First-principles data

We ran DFT-r2SCAN on Zn2SnSiAs4 in I-4 and found that its shear modulus of elasticity is 40.9 GPa, its elastic modulus is 102 GPa, its Poisson's ratio σ is 0.25, its mass per unit volume is 5.14 g/cc, its bulk modulus is 68.8 GPa and its universal anisotropy is 0.52.

When HfPd4Pt4 in I4/mmm is calculated with DFT-r2SCAN, the shear modulus of elasticity is 69.6 GPa, the elastic modulus is 189 GPa, the Poisson's ratio σ is 0.36, the mass per unit volume is 16.5 g/cc, the bulk modulus is 218 GPa and the universal anisotropy is 0.87.